- Ti3O5 in P21/c: r²SCAN+U volume of the conventional unit cell (32 atoms) 349.4 Å³
- Cu10In4Ga5AlS20 in P1: DFT-r2SCAN volume of the conventional unit cell 783.2 Å³, number of formula units Z 1, volume per atom 19.58 Å³
- CrB-type vanadium monoboride: DFT-PBE volume of the conventional unit cell 72.56 Å³, number of formula units Z 4, volume per atom 9.070 Å³
- AgSbSe in Pnma: DFT-r2SCAN volume of the conventional unit cell 353.9 Å³, number of atoms in the cell 12, volume per atom 29.49 Å³
- Li₄HfVO₆ in C2: r²SCAN+U volume of the conventional unit cell (24 atoms) 223.4 Å³
- GeBiSbTe₄ in R3m: DFT-PBEsol volume of the conventional unit cell (hexagonal axes, Z = 3) 625.1 Å³
- Mo₃Se₃S₂Te in P1: rVV10 volume of the conventional unit cell 196.5 Å³, number of formula units Z 1
- α-GeTe in R3m: DFT-PBE volume of the conventional unit cell (hexagonal axes) 168.8 Å³, number of atoms in the cell 6
- Sn₄GeS₅ in R3̄m: DFT-PBEsol volume of the conventional unit cell (hexagonal axes) 680.5 Å³, number of formula units Z 3, volume per atom 22.68 Å³
- SnGeTe₂ in R3m: r²SCAN+rVV10 volume of the conventional unit cell (hexagonal axes) 372.7 Å³, number of formula units Z 3
- Ta2NbRe in Fm-3m: SevenNet-0 (machine-learned potential) volume of the conventional unit cell (16 atoms) 274.8 Å³
- Mn₅ZnGa₄ in P4/mmm: DFT-r2SCAN volume of the conventional unit cell 135.4 Å³, number of formula units Z 1
- WTi in P2₁/m: MACE-MPA-0 (machine-learned potential) volume of the conventional unit cell (4 atoms) 64.74 Å³, volume per atom 16.18 Å³
- SnPbSi2CGe3 in Cm: PET-MAD-S 1.6 (machine-learned potential) volume of the conventional unit cell 352.4 Å³, number of formula units Z 2, volume per atom 22.03 Å³
- NbSi₄C₅ in P3m1: DFT-r2SCAN volume of the conventional unit cell 111.2 Å³, number of formula units Z 1
- Sc₃Pd₂Au₄ in I4/mmm: DFT-r2SCAN volume of the conventional unit cell 320.8 Å³, number of atoms in the cell 18
- ScCo₂BSi in I4mm: SevenNet-l3i5 (machine-learned potential) volume of the conventional unit cell (Z = 2) 117.9 Å³, volume per atom 11.79 Å³
- ZrSnSSe₃ in Cm: r²SCAN+rVV10 volume of the conventional unit cell 303.9 Å³, number of formula units Z 2
- Hf₂N₂O in C2/c: DFT-r2SCAN volume of the conventional unit cell (20 atoms) 247.4 Å³
- Zr₂AlB₆ in R3̄m: BEEF-vdW volume of the conventional unit cell (hexagonal axes, Z = 3) 264.9 Å³
- Li₄NiPdAs₄ in C2/m: PET-OMat-S (machine-learned potential) volume of the conventional unit cell 353.6 Å³, number of formula units Z 2
- Cs₂KInCl₆ in R3̄: vdW-DF3-opt1 volume of the conventional unit cell (hexagonal axes) 941.7 Å³, number of formula units Z 3, volume per atom 31.39 Å³
- Rb₃MoSe₄ in I4̄3m: MACE-MPA-0 (machine-learned potential) volume of the conventional unit cell 587.8 Å³, number of formula units Z 2
- Na2TiO2S in Cmcm: r²SCAN+rVV10 volume of the conventional unit cell (24 atoms) 394.8 Å³